{"formula": "ScMo5", "sg": "Cmmm", "xc": "r2SCAN+SOC", "unit cell volume (Z = 2) [Å³]": 194.5}
{"formula": "Sc2InGaO6", "sg": "Cm", "xc": "SevenNet-l3i5 (machine-learned potential)", "unit cell volume (20 atoms) [Å³]": 254.1}
{"formula": "CaAl₂C₂", "sg": "P3̄m1, no. 164", "xc": "DFT-LDA", "cell volume V (5 atoms) [Å³]": 62.65, "volume per atom [Å³]": 12.53}
{"formula": "SrGa2", "sg": "P6/mmm", "xc": "DFT (PBE)", "volume of the conventional unit cell (Z = 1) [Å³]": 78.99, "volume per atom [Å³]": 26.33}
{"formula": "ZrHfGeSiO8", "sg": "Pmmm", "xc": "PW91", "cell volume [Å³]": 133.4, "number of formula units Z": 1}
{"formula": "Co₃NiGeSi₃", "sg": "Pm, no. 6", "xc": "optB88-vdW", "conventional cell volume [Å³]": 99.91, "number of atoms in the cell": 8, "volume per atom [Å³]": 12.49}
{"formula": "K₃NiO₂", "sg": "P4₂/mnm, no. 136", "xc": "SevenNet-0 (machine-learned potential)", "cell volume V [Å³]": 263.3, "number of formula units Z": 2}
{"formula": "Ti2AlSi3", "sg": "Amm2", "xc": "r2SCAN meta-GGA", "cell volume V [Å³]": 174.4, "number of atoms in the cell": 12}
{"formula": "Ca12Hf5GeO24", "sg": "P2/m", "xc": "r2SCAN meta-GGA", "unit-cell volume (Z = 1) [Å³]": 541.0}
{"formula": "double perovskite strontium aluminum tantalate", "sg": "Fm3̄m, no. 225", "xc": "DFT (PBEsol)", "cell volume V [Å³]": 472.2, "number of formula units Z": 4}
{"formula": "InGaTe2", "sg": "P3m1", "xc": "rev-vdW-DF2", "unit cell volume (16 atoms) [Å³]": 535.0}
{"formula": "InGaAl₄N₆", "sg": "P3m1, no. 156", "xc": "SevenNet-0 (machine-learned potential)", "unit cell volume (Z = 1) [Å³]": 140.2, "volume per atom [Å³]": 11.69}
{"formula": "Sr₂Zn₂In₂Cd₃Ga", "sg": "C2, no. 5", "xc": "HSE06 hybrid DFT", "cell volume [Å³]": 501.5, "number of atoms in the cell": 20}
{"formula": "WNi₂Al", "sg": "P4/mmm, no. 123", "xc": "MACE-MPA-0 (machine-learned potential)", "unit cell volume (Z = 1) [Å³]": 50.44}
{"formula": "B6P5As", "sg": "Cm", "xc": "PET-OMAD-S (machine-learned potential)", "volume of the unit cell [Å³]": 284.8, "number of formula units Z": 2}
{"formula": "V₄CN₃", "sg": "P3m1, no. 156", "xc": "SevenNet-l3i5 (machine-learned potential)", "unit-cell volume (Z = 1) [Å³]": 87.84, "volume per atom [Å³]": 10.98}